HSE run on Fe2MgO4 in P2/c finished: calculated least direct gap = 3.39 eV
HSE run on BeSiAsP in I212121 finished: calculated least direct gap = 1.72 eV, calculated band gap with spin-orbit coupling = 1.46 eV